First-principles data

Cu3BiSe4 in C2/m, #12
functional: DFT-PBEsol
volume of the conventional unit cell (Z = 2): 316.0 Å³

MgInAlTe4 in I-4, #82
functional: r²SCAN+rVV10
unit cell volume: 468.9 Å³
number of formula units Z: 2
volume per atom: 33.49 Å³